First-principles data

r2SCAN meta-GGA run on Ba4PtAu2 (space group C2/m) finished: 5d-projected local density of states at the Fermi level per eV per barium atom = 0.50, 5d-projected local density of states at the Fermi level per eV per platinum atom = 0.050, 5d-projected local density of states at the Fermi level per eV per gold atom = 0.020